compound, space group, system, theory, remark, result, experimental value
Ge/Si on Si0.21875Ge0.78125(001), -, -, HSE06 + SOC, -, CBO (Si relative to Ge) -0.734 eV; VBO (Ge relative to Si) 0.635 eV; computed bandgap of Ge 0.708 eV; computed bandgap of Si 0.610 eV, "the interface of Si with Ge: conduction band offset = 0.222 eV (in size, 298 K, n-Ge on p-Si heterojunction, capacitance-voltage), valence band offset = 0.39 eV (Ge's edge is the higher, (001) face, Ge deposited by CVD on (001) Si, probably not pseudomorphic, reverse-bias capacitance)"
Ru5Ir, Amm2, -, PET-OMat-S (machine-learned potential), -, isotropic shear modulus μ (Hill approximation) 177.8 GPa; Young's modulus E in the Hill approximation 447.4 GPa; ν_H 0.258; longitudinal wave velocity of the polycrystalline aggregate 6.261 km/s; transverse acoustic velocity v_T in polycrystalline form 3.575 km/s; θ_D from the mean sound velocity 492.2 K, -
Hf2ZrPd4As4, Pm, -, r²SCAN, -, principal component of the electric field gradient at the zirconium site 4.78 ×10²¹ V/m²; η_Q(Zr) 0.79; abs(C_Q) for Zr 20.3 MHz; maximum zirconium nuclear quadrupole resonance (NQR) frequency 5.57 MHz, -
Nb2Fe3Rh, P6_3/mmc, -, r²SCAN, -, optical absorption per unit volume of a small spherical particle in water between 400 and 700 nm 11 μm²/μm³; optical absorption per unit volume of a small spherical particle in water between 700 and 1350 nm 3.5 μm²/μm³, -
Au2Sb3, R-3m, -, r2SCAN+rVV10, -, Im ε_inter at ħω = 0.5 eV 144; Im ε_inter at ħω = 0.75 eV 80; Im ε_inter at ħω = 1 eV 58; Im ε_inter at ħω = 1.25 eV 47; Im ε_inter at ħω = 1.5 eV 43; Im ε_inter at ħω = 2 eV 21, -
BaBON, P2_1/c, -, HSE, -, total magnetic moment per atom 0.00 μ_B/atom, -
Ta2SnTe4, Imm2, -, MS2, -, computed bandgap 0.00 eV, -
C10H8N2O4S, P-1, -, r2SCAN+rVV10 shifted to the HSE06 gap, -, direct optical absorption onset E_onset at 1 μm⁻¹ 3.18 eV; computed energy difference ΔE (absorption onset minus band gap) 0.03 eV; direct optical absorption onset E_onset at 10 μm⁻¹ 3.42 eV; α_direct at λ = 589 nm 0.00 per μm; η_max of an ideal 0.5 μm thick solar cell (direct transitions only) 2.9 %, -
Li2NpTe3, C2/m, -, r2SCAN+rVV10, -, separation of the two highest valence bands in the VBM spin channel 0.10 eV, -
Ti2Zn3Ga3, Pmmm, -, r²SCAN, -, ⟨ε_2^inter⟩ (800–2500 nm) 13, -
normal spinel Mg2SnO4, Fd-3m, "Mg and Sn on each other's sites, charge: 0", r²SCAN, -, antisite pair formation energy (nearby sites) 1.60 eV, -
ScHfInN, P6_3mc, -, GGA-PBEsol, -, computed bandgap 0.00 eV, -
Li8Bi2PdO10(20-5) slab, C2/m, "outermost layer Li8Bi2PdO10, subsurface Li8Bi2PdO10", r²SCAN, -, mean tensile surface stress (τ_11 + τ_22)/2 1.4 N/m, -
Mg4Ta2Pd3Pt3, Pmma, 2/2 SL, r²SCAN, -, formation energy per atom -0.69 eV per atom, -
Mn2SiO4, R-3, -, r2SCAN+U, -, crystal density 3.52 g/cm3; energy relative to the most stable decomposition products 9 meV per atom, "Mn2SiO4 (tephroite, Pnma): density = 4.1 g/cm³"
Mn3FeNi2, P4/mmm, biaxially strained by +3% in the (110) plane, GGA-PBEsol, -, computed bandgap 0.00 eV, -
LaNi5Ga2, Immm, -, r²SCAN, -, average La Bader charge 1.46 e; average Ni Bader charge -0.31 e; average Ga Bader charge 0.05 e, -
Pb2O3, R-3, "(01-18) surface, ending in Pb over half a plane of O, half a plane of O, Pb, half a plane of O, Pb, half a plane of O, Pb, 2 O and Pb, from the bulk band edges", HSE, -, E_vac − E_CBM 3.50 eV, -
ordered CdSe0.5S0.5, P-4m2, 4/4 SL, GGA-PBEsol, -, κ_ph(300 K) perpendicular to the c axis 6.302 W m-1 K-1, -
C14H14CoN8O2, P2_1/c, -, r2SCAN+rVV10, -, nearest-neighbour C–H distance 1.08 Å; nearest-neighbour spacing d(N–N) 1.17 Å; nearest-neighbour C–O distance 1.22 Å; nearest-neighbour C–N distance 1.34 Å; nearest-neighbour spacing d(C–C) 1.38 Å; nearest-neighbour Co–N distance 2.07 Å, -
Ge7C, Imm2, "neutral Ge vacancy (site 7 of 7), 32-atom cell, Ge-rich", HSE, doubtful: it includes the strain energy of another functional's geometry, defect formation enthalpy ΔH_f 1.60 eV, -
CaCrF5, P2_1/c, -, r2SCAN+U, -, Curie–Weiss temperature 0.29 K, "CaCrF5 (C2/c): Curie-Weiss temperature = -28 K (powder, magnetic susceptibility)"
C14H14MnN10, P2_1/c, -, r2SCAN+rVV10, -, distance to the convex hull 280 meV per atom; E_coh 4.87 eV per atom; crystal density 1.60 g/cm3, -
hexagonal Na3P, P63/mmc, holes, HSE06 + SOC, -, maximum PF/τ at 300 K 17 ×10¹⁰ W/(m K² s); maximum PF/τ at 600 K 46 ×10¹⁰ W/(m K² s); maximum PF/τ at 900 K 67 ×10¹⁰ W/(m K² s), -